With r²SCAN+rVV10, we obtain for Mo3Te2Se4 (No. 156) a volume of the conventional unit cell (9 atoms) of 206.1 Å³.
Calculations on PtIrSi2 (No. 11) with PBE yield a volume of the conventional unit cell (8 atoms) of 119.2 Å³.